DFT results

Calculations on Cs₃SbF₆ (R3) with r2SCAN shifted to the HSE06 gap yield a static index of refraction (electronic only) of 1.57, an electronic contribution to the dielectric constant of 2.46, a refractive index at 589 nm of 1.59, a static electronic birefringence of 0.018, a birefringence at a wavelength of 589 nm of 0.020 and a reciprocal dispersive power of 44.

Experiment gives KCdF3 (Pnma) a refractive index of 1.46 (at 589 nm). With r2SCAN shifted to the HSE06 gap, we obtain for orthorhombic potassium cadmium trifluoride a static index of refraction (electronic only) of 1.48, an electronic contribution to the dielectric constant of 2.19, a refractive index at 589 nm of 1.49, a static electronic birefringence of 0.001, a birefringence at a wavelength of 589 nm of 0.001 and a reciprocal dispersive power of 73.

With r2SCAN+rVV10 shifted to the HSE06 gap, we obtain for KInO (potassium indium oxide) (C2/m) a static index of refraction (electronic only) of 2.37, an electronic contribution to the dielectric constant of 5.61, a refractive index at 589 nm of 2.99, a static electronic birefringence of 0.324, a birefringence at a wavelength of 589 nm of 0.885 and a direct optical absorption onset E_onset at 1 μm⁻¹ of 1.98 eV.

With r2SCAN shifted to the HSE06 gap, we obtain for calcium niobium oxynitride (P2₁/c) a static index of refraction (electronic only) of 2.72, an electronic contribution to the dielectric constant of 7.40, a refractive index at 589 nm of 3.12, a static electronic birefringence of 0.502, a birefringence at a wavelength of 589 nm of 0.848 and a direct optical absorption onset E_onset at 1 μm⁻¹ of 1.90 eV.

Calculations on Fe4(C2O4)(PO4)2·2H2O (P21/c) with r2SCAN+U+rVV10 shifted to the HSE06 gap yield a static index of refraction (electronic only) of 1.71, an electronic contribution to the dielectric constant of 2.92, a refractive index at 589 nm of 1.74, a static electronic birefringence of 0.090, a birefringence at a wavelength of 589 nm of 0.103 and a reciprocal dispersive power of 30.

In experiments on ZnS (cubic), the refractive index is 2.368 (wavelength not clearly stated). In experiments on ZnS (phase not stated), the electronic permittivity is 5.13. In experiments on ZnS (wurtzite, P63mc), the size of the birefringence is 0.004 (single crystal, at 1400 nm). Calculations on ZnS (P3m1) with r2SCAN shifted to the HSE06 gap yield a static index of refraction (electronic only) of 2.28, an electronic contribution to the dielectric constant of 5.21, a refractive index at 589 nm of 2.37, a static electronic birefringence of 0.002, a birefringence at a wavelength of 589 nm of 0.002 and a reciprocal dispersive power of 20.

Calculations on K₃Tl₂US₆ (potassium thallium uranium sulfide) (P-1) with r2SCAN+rVV10 shifted to the HSE06 gap yield a static index of refraction (electronic only) of 3.07, an electronic contribution to the dielectric constant of 9.43, a refractive index at 589 nm of 2.42, a static electronic birefringence of 1.045, a birefringence at a wavelength of 589 nm of 0.256 and a direct optical absorption onset E_onset at 1 μm⁻¹ of 0.76 eV.

With r2SCAN+rVV10 shifted to the HSE06 gap, we obtain for C₂₀H₂₆CuN₄O₈ (P-1) a static index of refraction (electronic only) of 1.75, an electronic contribution to the dielectric constant of 3.05, a refractive index at 589 nm of 1.79, a static electronic birefringence of 0.469, a birefringence at a wavelength of 589 nm of 0.539 and a reciprocal dispersive power of 21.

With r2SCAN+rVV10 shifted to the HSE06 gap, we obtain for C12H14CuO7P2 (C2/c) a static index of refraction (electronic only) of 1.67, an electronic contribution to the dielectric constant of 2.80, a refractive index at 589 nm of 1.70, a static electronic birefringence of 0.177, a birefringence at a wavelength of 589 nm of 0.192 and a reciprocal dispersive power of 40.

With r2SCAN+U shifted to the HSE06 gap, we obtain for SrNiCoF₆ (strontium nickel cobalt fluoride) (P-31c) a static index of refraction (electronic only) of 1.48, an electronic contribution to the dielectric constant of 2.18, a refractive index at 589 nm of 1.48, a static electronic birefringence of 0.012, a birefringence at a wavelength of 589 nm of 0.013 and a reciprocal dispersive power of 81.

Calculations on Tl₃CdFe₂F₉ (thallium cadmium iron fluoride) (C2) with r2SCAN+U shifted to the HSE06 gap yield a static index of refraction (electronic only) of 1.81, an electronic contribution to the dielectric constant of 3.27, a refractive index at 589 nm of 1.85, a static electronic birefringence of 0.004, a birefringence at a wavelength of 589 nm of 0.005 and a direct optical absorption onset E_onset at 1 μm⁻¹ of 4.82 eV.

Calculations on C14H11CsO4 (C2/c) with r2SCAN+rVV10 shifted to the HSE06 gap yield a static index of refraction (electronic only) of 1.73, an electronic contribution to the dielectric constant of 2.98, a refractive index at 589 nm of 1.77, a static electronic birefringence of 0.207, a birefringence at a wavelength of 589 nm of 0.237 and a reciprocal dispersive power of 24.

Calculations on Mn₂Ac₂O₃Se₂ (I4/mmm) with r2SCAN shifted to the HSE06 gap yield a static index of refraction (electronic only) of 2.30, an electronic contribution to the dielectric constant of 5.28, a refractive index at 589 nm of 2.39, a static electronic birefringence of 0.065, a birefringence at a wavelength of 589 nm of 0.086 and a reciprocal dispersive power of 18.

Calculations on C₂₆H₁₆N₈O₂ (P-1) with r2SCAN+rVV10 shifted to the HSE06 gap yield a static index of refraction (electronic only) of 2.28, an electronic contribution to the dielectric constant of 5.19, a refractive index at 589 nm of 2.20, a static electronic birefringence of 1.178, a birefringence at a wavelength of 589 nm of 2.000 and a direct optical absorption onset E_onset at 1 μm⁻¹ of 0.92 eV.

With r2SCAN shifted to the HSE06 gap, we obtain for Hg₃O₂Cl₂ (P2₁/c) a static index of refraction (electronic only) of 2.28, an electronic contribution to the dielectric constant of 5.21, a refractive index at 589 nm of 2.48, a static electronic birefringence of 0.080, a birefringence at a wavelength of 589 nm of 0.048 and a direct optical absorption onset E_onset at 1 μm⁻¹ of 1.84 eV.

Calculations on LiBiZnF₆ (lithium bismuth zinc fluoride) (P-31c) with r2SCAN shifted to the HSE06 gap yield a static index of refraction (electronic only) of 1.63, an electronic contribution to the dielectric constant of 2.66, a refractive index at 589 nm of 1.65, a static electronic birefringence of 0.009, a birefringence at a wavelength of 589 nm of 0.010 and a reciprocal dispersive power of 44.